Calculated properties

crystalline HfTi/a-Al2O3 stack, interfacial oxygen 7 nm⁻²; r2SCAN with HSE06 band edges (remark: a learned potential made the glass; doubtful); hole Schottky barrier 4.94 eV
LiNbO3-type zinc metagermanate, Fe dopant on a Zn site, 1 out of 8; r2SCAN+rVV10 (remark: doubtful: the run may have ended in a false, metastable or unconverged electronic or spin state); total spin magnetic moment of the cell 4.074 μB
thallium formate (TlHCO2) (No. 52), free carriers (electrons); HSE06 + SOC; thermopower at 900 K for a doping level of 1e+18 cm⁻³ -686 μV K⁻¹; thermopower at 900 K for a doping level of 1e+19 cm⁻³ -489 μV K⁻¹; thermopower at 900 K for a doping level of 1e+20 cm⁻³ -299 μV K⁻¹; thermopower at 900 K for a doping level of 1e+21 cm⁻³ -143 μV K⁻¹
CaAgSeF (No. 129); r²SCAN; EFG tensor eigenvalue V_zz for Ag -2.01 ×10²¹ V/m²; silver electric field gradient (EFG) asymmetry parameter 0.00; EFG tensor eigenvalue V_zz for Ca 1.54 ×10²¹ V/m²; calcium electric field gradient (EFG) asymmetry parameter 0.00; magnitude of C_Q(Ca) 1.52 MHz; highest Ca NQR frequency 0.326 MHz
KBeH3 (No. 14); r²SCAN; energy above the convex hull 0.0 meV atom⁻¹; cohesive energy per atom 2.65 eV atom⁻¹; crystallographic density D_x 1.26 g cm⁻³
Ge28As22Sb5Te45 glass; r²SCAN (remark: a learned potential made the glass); static relative permittivity 19.9
Ta2Fe3Ge (P63/mmc); r²SCAN; ΔE_f -0.24 eV atom⁻¹
Rb2Cu2HfTe4 (No. 12); PBEsol; compression modulus 33 GPa
Y2Pt3Zn (No. 69); r²SCAN; average atomic basin volume of yttrium from Bader analysis 14.7 Å^3; average atomic basin volume of platinum from Bader analysis 25.4 Å^3; average atomic basin volume of zinc from Bader analysis 15.2 Å^3
Ga5P3Sb2 (Imm2); HSE06; ΔE_f -0.36 eV atom⁻¹
Mg3Rh2IrIn3 (P-62m); r²SCAN; per-atom electron population of the occupied In(5p) states 2.5; normalized first moment of the occupied In 5p projected density of states about E_F -3.34 eV
K2Cu(C2O4)2·4H2O (No. 14); r2SCAN+rVV10; hole effective mass m_h* at 4° from [001] 42 m₀
FeGeIrO6 (No. 163); r2SCAN+U; ω_p 0.95 eV; √⟨v_F²⟩ 1.61 ×10⁵ m/s; electrical resistivity times electron MFP 96.1 ×10⁻¹⁶ Ω m²; lowest free-carrier plasma energy 0.40 eV; ω_p,max 1.13 eV; resistivity scaling figure of merit ρλ for the best axis 69.9 ×10⁻¹⁶ Ω m²
vanadium dioxide (VO2) (No. 15); r2SCAN+U shifted to the HSE06 gap; theoretical excess of the optical onset over the energy gap 0.17 eV; energy at which direct absorption first reaches 10 per micrometre 2.63 eV; α at 589 nm (direct transitions only) 0.00 per μm; theoretical maximum power conversion efficiency of a 0.5 μm thick solar cell from direct absorption 12.5 %
ordered Ba0.5Sr0.5PdAs2 (No. 38); r²SCAN; shear elastic modulus 28.9 GPa; Young's modulus 76.7 GPa; Poisson coefficient 0.33; crystallographic density D_x 6.69 g cm⁻³; B 73.0 GPa; universal anisotropic index 0.43
IrAg2CuAl4 (P3m1), (11-20) surface, 10.5 Å film; PET-OMat-S (machine-learned potential) (remark: doubtful: the cells may differ in a second way, such as a distortion that only some of them made, so their differences needn't come from the stated change); surface energy 1.15 J/m²
ordered CdS0.6Se0.2Te0.2 (No. 160); r²SCAN (remark: doubtful); density of states N(E) averaged over approximately E_F ± 0.2 eV 0.111 states/eV per atom
Ta2MoRh (No. 123); PET-OMat-S (machine-learned potential); G_VRH 79.63 GPa; VRH-averaged elastic modulus E 213.6 GPa; single-crystal elastic constant C11 335.6 GPa; single-crystal elastic constant C12 194.5 GPa; single-crystal elastic constant C13 150.4 GPa; single-crystal elastic constant C33 352.2 GPa
P2S3 (Pmn21); r2SCAN+rVV10; energy above the convex hull 43 meV atom⁻¹; cohesive energy per atom 3.43 eV atom⁻¹; crystallographic density D_x 2.12 g cm⁻³
TlHgInI2 (No. 11); r2SCAN+rVV10; energy above the convex hull 43 meV atom⁻¹; cohesive energy per atom 2.18 eV atom⁻¹; crystallographic density D_x 7.30 g cm⁻³; ΔE_f with SOC -0.409 eV atom⁻¹
KTlW2O8 (C2/c); r²SCAN; energy above the convex hull 0.0 meV atom⁻¹; cohesive energy per atom 5.51 eV atom⁻¹; crystallographic density D_x 7.72 g cm⁻³; ΔE_f with SOC -2.028 eV atom⁻¹
Ba2GaMoO6 (I4/mmm); r2SCAN+U; average phonon frequency of the Ba atoms 121 cm^-1; average phonon frequency of the Ga atoms 203 cm^-1; average phonon frequency of the Mo atoms 258 cm^-1; average phonon frequency of the O atoms 386 cm^-1
K3SnTe3 (No. 14), recoil-free γ-ray resonance absorption by tin-119; r2SCAN+rVV10; isomeric shift of Sn referred to CaSnO3 or SnO2 1.86 mm/s; Sn quadrupole splitting 0.41 mm/s; EFG tensor eigenvalue V_zz for Sn -4.93 ×10²¹ V/m²; tin electric field gradient (EFG) asymmetry parameter 0.18
Ag3Al (Pmmn); r²SCAN; C11 179 GPa; C12 72.5 GPa; C13 86.7 GPa; C22 156 GPa; C23 94.3 GPa; C33 137 GPa
CH6CdI3N3 (No. 14); r2SCAN+rVV10; energy above the convex hull 19 meV atom⁻¹; cohesive energy per atom 3.43 eV atom⁻¹; crystallographic density D_x 3.62 g cm⁻³; ΔE_f with SOC -0.435 eV atom⁻¹
C8H4Cu3N7 (No. 15); r2SCAN+rVV10; first-order pressure coefficient of the electronic gap -22.0 meV/GPa; theoretical derivative of the band gap with respect to ln V 0.85 eV; theoretical rate of change of the minimum vertical gap with the natural logarithm of volume 0.82 eV; B 38.6 GPa
Ga2V3O8 (C2/c); HSE06; mean free path above which phonons carry half of the heat at room temperature (Boltzmann transport, HSE06) 140.3 nm; four-phonon scattering rate normalized to the total rate for heat-carrying phonons at room temperature (BTE at the HSE06 level) 2.7 %
InZrTe (No. 129); r²SCAN; interband ε_2 at 3 eV 17; interband ε_2 at 5 eV 9.4
chromium(II) bromide (CrBr2) (No. 136), (001) facet, 9.4 Å thick film; r²SCAN; E_vac − E_VBM 5.20 eV
AgMg2AlSe4 (I-42m); an optimally tuned hybrid (PBE-based, with a spin-orbit correction); theoretical energy difference ΔE_g between the smallest direct and fundamental band gaps using the optimally tuned (OT) hybrid 0.00 eV
Ni5B3 (No. 140); r²SCAN; σ_abs/V for a small spherical nanoparticle in water at λ = 400–700 nm 22 μm²/μm³; σ_abs/V for a small spherical nanoparticle in water at λ = 700–1350 nm 4.1 μm²/μm³
barium metavanadate (BaV2O6) (No. 21); HSE06; high-frequency relative permittivity 3.42; RI 1.85; optical birefringence 0.078; R (below E_g) 0.089; electronic polarisability 15.1 Å³ per formula unit